| Crystal | Space group | Functional | Birefringence Δn at 589 nm for a photon energy below the direct gap | sub-direct-gap refractive index n(589 nm) |
|---|---|---|---|---|
| NiWO4 | P2/c | r2SCAN+U with independent particles and r2SCAN+U's gap, at 589 nm | 0.167 | 2.52 |
| ZnMg₃Te₄ | P4̄3m | r2SCAN+rVV10 with independent particles and G0W0's gap, at 589 nm | 0.000 | 2.38 |